According to HSE06 hybrid DFT, Rb4Ce3S8 (R-3m) has a computed minimum direct band gap of 2.01 eV, a bandgap calculated with spin–orbit coupling (SOC) of 1.85 eV and a computed minimum vertical band gap in the presence of SOC of 1.91 eV.
According to r2SCAN meta-GGA, a B₂CoFe₂(301) slab (P4/mbm) has a work function φ of 4.89 eV.
According to r2SCAN+rVV10, SiO₂ (100) [P4₁2₁2] on GaAs (110) [F-43m] has a closest atomic contact across the interface of 1.83 angstrom.
At the r2SCAN meta-GGA level, NaO₃RbTi (C2/c) shows a bulk/shear modulus ratio of 3.12, a longitudinal acoustic velocity of 5.06 km s⁻¹, a transverse sound velocity of 2.40 km s⁻¹, an average sound velocity of 2.70 km s⁻¹, a θ_Debye of 327 K and a glass limit of κ_lat of 0.91 W/(m K).
At the r2SCAN meta-GGA level, LiSrBS3 (Pnma) shows an absolute value of eQV_zz/h at the strontium nucleus of 9.16 MHz, a highest ν_NQR(Sr) of 1.52 MHz, a zz component of the B electric-field-gradient tensor in its principal axis system of 2.34 ×10²¹ V/m², an asymmetry parameter of the electric field gradient at B of 0.04, an absolute value of eQV_zz/h at the boron nucleus of 2.29 MHz and a highest ν_NQR(B) of 1.15 MHz.
At the r2SCAN meta-GGA level, AsC₂SbTi₄ (P-6m2) shows a zz component of the C electric-field-gradient tensor in its principal axis system of 0.13 ×10²¹ V/m², an asymmetry parameter of the electric field gradient at C of 0.00, a zz component of the Sb electric-field-gradient tensor in its principal axis system of -28.1 ×10²¹ V/m², an asymmetry parameter of the electric field gradient at Sb of 0.00, an absolute value of eQV_zz/h at the antimony nucleus of 368 MHz and a highest ν_NQR(Sb) of 111 MHz.
According to r2SCAN meta-GGA, BaDy₂O₄ (Pnma) has a vibrational frequency with the highest IR intensity of 247 cm^-1, an absolute infrared intensity of the most intense band of 1950 km/mol, a summed IR intensity ΣI_IR of 5628 km/mol and a highest LO frequency of the IR-active modes of 580 cm^-1.
At the r2SCAN + spin-orbit coupling level, InRbS₂ (I4/mcm) shows a VB spin splitting of 0.00 meV, a valence-band spin-splitting coefficient α of 0.00 eV Å, a spin splitting of the conduction band of 0.00 meV and a coefficient α of the linear-in-k spin splitting in the conduction band of 0.00 eV Å.